We ran PBEsol on Au3Mg2Ni (space group R-3m) and found that its frequency of the lowest Γ-point optical mode (negative values denote imaginary frequencies) is -29.37 cm⁻¹.

When C2CsCu (space group P42/mmc) (uniaxial strain ∥ [110]: -0.75%) is calculated with PBEsol, the frequency of the lowest Γ-point optical mode (negative values denote imaginary frequencies) is 28.19 cm⁻¹, the relative permittivity εr (electronic contribution, averaged over directions) is 3.785 and the directionally averaged long-wavelength refractive index is 1.946.